Computed values

* cubic indium(I) fluoride (Fm-3m): SCAN unit cell volume 163.0 Å³, number of atoms in the cell 8, volume per atom 20.37 Å³
* theta-tantalum mononitride (P-6m2): BLYP unit cell volume (Z = 1) 22.62 Å³, volume per atom 11.31 Å³
* Rb2V3O8 (P4bm): r²SCAN+U unit cell volume 444.1 Å³, number of formula units Z 2, volume per atom 17.08 Å³
* monoclinic Mg2Cd2SeTe3 (Pm): BLYP+D3 unit cell volume (8 atoms) 262.5 Å³
* antiperovskite Sr3NBi: DFT-PBEsol unit cell volume 138.9 Å³, number of formula units Z 1
* tetragonal Ca3CuN2S (P4/mmm): DFT-r2SCAN unit cell volume 125.0 Å³, number of formula units Z 1, volume per atom 17.85 Å³
* tetragonal AgMoF8 (I-4m2): DFT-HSE06 unit cell volume (20 atoms) 291.2 Å³
* cubic Rb2AuRhCl6 (Fm-3m): r²SCAN+rVV10 unit cell volume 988.0 Å³, number of atoms in the cell 40
* triclinic Mn2FeMoO6 (P1): r²SCAN+U unit cell volume 112.2 Å³, number of atoms in the cell 10
* rhombohedral Al2NP (R3m): DFT-PBE unit cell volume (hexagonal axes) 367.5 Å³, number of atoms in the cell 24
* tetragonal TiSn2O4 (P42/mbc): DFT-HSE06 unit cell volume 431.2 Å³, number of formula units Z 4
* rhombohedral ScTaC2 (R-3m): DFT-r2SCAN unit cell volume (hexagonal axes, Z = 3) 140.4 Å³